Simulation summary

Within LDA, Sc2SnSe (R-3m, rhombohedral) is found to have a volume of the unit cell (hexagonal axes) of 252.5 Å³ and a number of atoms in the cell of 12.
Within r2SCANh, LaTiN2F (Cc, monoclinic) is found to have a unit cell volume of 259.2 Å³ and a number of formula units Z of 4.